DFT (r2SCAN) run on Pd3ZnIn2 [P4/mmm] finished: unit-cell volume (Z = 1) = 97.62 Å³
r²SCAN+U run on CeH2CP2O6 [C2/m] finished: unit-cell volume = 568.3 Å³, number of atoms in the cell = 48
r²SCAN+rVV10 run on TiMo2 [P6_3/mmc] finished: unit-cell volume (12 atoms) = 200.0 Å³
SevenNet-l3i5 (machine-learned potential) run on RbCa2BO3Br2 [R32] finished: unit cell volume (hexagonal axes, 27 atoms) = 824.5 Å³
DFT (r2SCAN) run on Na4F3 [R-3m] finished: unit-cell volume (hexagonal axes, 21 atoms) = 315.6 Å³
DFT (r2SCAN) run on CuRhO2 [P63/mmc] finished: cell volume V (Z = 2) = 94.02 Å³
DFT (r2SCAN) run on CuSnO3 [R32] finished: unit cell volume (hexagonal axes, Z = 6) = 339.1 Å³, volume per atom = 11.30 Å³
DFT (r2SCAN) run on RbLi6Ni2N3 [R-3m] finished: volume of the unit cell (hexagonal axes, 36 atoms) = 429.8 Å³
DFT-PBEsol run on WAl [I41/amd] finished: unit cell volume (8 atoms) = 119.4 Å³
PET-MAD (a learned potential that was trained on r²SCAN), at its own relaxed structure and not DFT's run on D022 NbAl3 finished: unit cell volume = 126.1 Å³, number of atoms in the cell = 8, volume per atom = 15.76 Å³
rev-vdW-DF2 run on NbW3S2Se6 [P-6m2] finished: unit cell volume = 243.1 Å³, number of atoms in the cell = 12
r²SCAN+rVV10 run on C9H3BCl4F2N2 [P-1] finished: unit-cell volume (42 atoms) = 559.9 Å³